First-principles data

| Compound | Symmetry | System | Theory | Remark | Result |
|---|---|---|---|---|---|
| Sc6Ag5Sn | Immm | - | DFT-r2SCAN | - | hyperbolic bandwidth 0.00 eV; interband ε2 averaged over 800–2500 nm 19 |
| strontium chromium oxide (Sr4Cr3O9) | P1, triclinic | - | r2SCAN+U | - | energy above the hull (EAH) 10 meV per atom; calculated density 5.16 g/cm3 |
| V-Co-Pt compound VCo2Pt6 | C2/m, monoclinic | - | DFT-r2SCAN | - | net magnetic moment μ 0.38 μ_B/atom |
| iron vanadium sulfide (Fe2VS3) | P21/m, monoclinic | - | r2SCAN+rVV10 | - | per-atom electron population of the occupied Fe(3d) states 6.5; centre of gravity of the occupied Fe 3d states with respect to the top of the valence band -3.18 eV; per-atom electron population of the occupied V(3d) states 3.9; centre of gravity of the occupied V 3d states with respect to the top of the valence band -2.24 eV; per-atom electron population of the occupied S(3p) states 4.7; centre of gravity of the occupied S 3p states with respect to the top of the valence band -4.07 eV |
| Sn3CGe2 | I-4m2, tetragonal | - | DFT-PBEsol | - | Debye characteristic temperature from elastic data 273.6 K |
| copper indium germanide (Cu2In3Ge) | P-4m2, tetragonal | - | DFT-r2SCAN | - | net magnetic moment μ 0.00 μ_B/atom |
| titanium tin oxide (Ti3SnO) | Pm-3m, cubic | - | DFT-r2SCAN | - | calculated density 6.21 g/cm3; ΔE vs. competing phases 92 meV per atom; energy of cohesion 5.30 eV/atom; DOS at EF 0.74 per eV per atom |
| Be-Co-Ir-Al compound Be8CoIrAl2 | P-4m2, tetragonal | - | DFT-HSE06 | - | absorption edge at α = 10 μm⁻¹ 1.434 eV; reflectance at 589 nm 44.28 %; refractive index at 589 nm 4.621; k at 589 nm 1.255; refractive index at 193 nm 2.326; k at 193 nm 2.546 |
| Sc2Sb | P4/nmm | - | r2SCAN+rVV10 | the magnetic order is undecided | net magnetic moment μ 0.13 μ_B/atom |
| BaPbBi2 | Cmcm | on the lattice of BaSnBi2 | DFT-HSE06 | - | calculated band gap Eg 0.00 eV |
| Cu-In compound Cu3In | Pmmn, orthorhombic | - | r2SCAN+rVV10 | - | net magnetic moment μ 0.00 μ_B/atom |
| In5AlAs2P4 | P1, triclinic | (010) biaxial strain, ε = +0.5% | DFT-PBEsol | - | directionally averaged hole effective mass (harmonic mean) 0.143 m₀; strain energy 0.320 meV per atom; avg. in-plane stress (+ = tension) 0.541 GPa |
| silver bismuth scandium sulfide (AgBi2ScS5) | Cmc21, orthorhombic | - | r2SCAN shifted to the HSE06 gap | - | calculated absorption threshold measured from the band-gap energy 0.48 eV; direct absorption edge (α = 10 μm⁻¹) 2.51 eV; direct absorption coefficient at 589 nm 0.94 per μm; photovoltaic efficiency limit of a 0.5 μm film from direct optical transitions 16.0 % |
| Sr3Rh2PaO9 | C2/m | - | DFT-r2SCAN | - | net magnetic moment μ 0.00 μ_B/atom |
| Sc-Mg-Pt-Au compound Sc3Mg3Pt2Au | P-62m, hexagonal | - | DFT-r2SCAN | - | unscreened Drude ħω_p 3.53 eV; smallest eigenvalue of the unscreened plasma frequency tensor 2.69 eV; energy of the lowest-lying plasmon 5.13 eV; localized surface plasmon resonance quality factor −ε1/ε2 at 633 nm 0.48; total solar absorptance of an opaque surface 36 %; VLT (10 nm film) 28 % |
| lanthanum copper sulfide (LaCu3S3) | R-3, rhombohedral | - | DFT-r2SCAN | - | electron effective mass mn* (density of states) 2.1 m₀; CB effective density of states at room temperature 7.7e+19 per cm³; energy separation to the next conduction band 0.24 eV; mh* 0.90 m₀; valence-band density-of-states effective mass 1.7 m₀; Nv at room temperature 5.4e+19 per cm³ |